DFT results

Calculations on GdAl3 (R-3m) with r²SCAN yield a unit-cell volume (hexagonal axes) of 706.3 Å³ and a number of formula units Z of 9.
Calculations on CoPtSi2 (Pmn21) with PBEsol yield a unit-cell volume of 105.4 Å³, a number of formula units Z of 2 and a volume per atom of 13.17 Å³.
With r²SCAN+rVV10, we obtain for (NH4)2PO2NH2S (P-1) a unit-cell volume of 317.6 Å³ and a number of formula units Z of 2.
Calculations on alpha-GeSe with rev-vdW-DF2 yield a unit-cell volume (8 atoms) of 188.8 Å³ and a volume per atom of 23.60 Å³.
Calculations on PdPtSi (F-43m) with r²SCAN yield a unit-cell volume (12 atoms) of 184.5 Å³.
With r²SCAN, we obtain for PdPt2Zn2O8 (C2) a unit-cell volume (26 atoms) of 299.9 Å³.
With SevenNet-0 (machine-learned potential), we obtain for Ca4PS2Cl (I4/mmm) a unit-cell volume of 392.4 Å³, a number of atoms in the cell of 16 and a volume per atom of 24.52 Å³.
Calculations on ZrSiSe (P4/nmm) with MACE-MPA-0 (machine-learned potential) yield a unit-cell volume (6 atoms) of 111.4 Å³.
Calculations on BaMg2P2 (P-3m1) with r²SCAN+rVV10 yield a unit-cell volume of 124.5 Å³ and a number of atoms in the cell of 5.
Calculations on cotunnite-type CaH2 (Pnma) with r²SCAN+D4 yield a unit-cell volume (Z = 4) of 140.0 Å³.
With r²SCAN, we obtain for CsLuO2 (R-3m) a unit-cell volume (hexagonal axes, 12 atoms) of 212.2 Å³.
With PET-OMat-S (machine-learned potential), we obtain for rock-salt CdSe a unit-cell volume (8 atoms) of 189.9 Å³.
With PET-OMat-S (machine-learned potential), we obtain for fluorite-type PtAl2 a unit-cell volume of 211.5 Å³, a number of atoms in the cell of 12 and a volume per atom of 17.63 Å³.
Calculations on AlSbO4 (Cmcm) with HSE06 yield a unit-cell volume of 278.7 Å³ and a number of formula units Z of 4.
Calculations on MoCo3Si5 (I-4m2) with SCAN+rVV10 yield a unit-cell volume (18 atoms) of 233.2 Å³ and a volume per atom of 12.95 Å³.
Calculations on BaGaSnH (P3m1) with HSE06 yield a unit-cell volume of 96.60 Å³ and a number of atoms in the cell of 4.
With r²SCAN, we obtain for Zr4NbN4 (I4/m) a unit-cell volume of 234.3 Å³, a number of formula units Z of 2 and a volume per atom of 13.02 Å³.
With r²SCAN, we obtain for ZnInPO (Pmc21) a unit-cell volume (8 atoms) of 142.0 Å³.
With r²SCAN, we obtain for Zr3Co4NiB2 (P4/mbm) a unit-cell volume (Z = 2) of 252.2 Å³ and a volume per atom of 12.61 Å³.
Calculations on Nb3B4 (Immm) with PBEsol yield a unit-cell volume of 144.1 Å³ and a number of formula units Z of 2.
With PBEsol, we obtain for HfNbO4 (Pc) a unit-cell volume of 127.6 Å³ and a number of atoms in the cell of 12.
With PBEsol, we obtain for Rb3CrTe4 (I-43m) a unit-cell volume of 631.0 Å³ and a number of formula units Z of 2.
With HSE06, we obtain for Zn2PtO4 (P21/m) a unit-cell volume of 626.1 Å³, a number of atoms in the cell of 56 and a volume per atom of 11.18 Å³.
Calculations on Li7PbSi2 (Cmmm) with r²SCAN yield a unit-cell volume (20 atoms) of 316.0 Å³.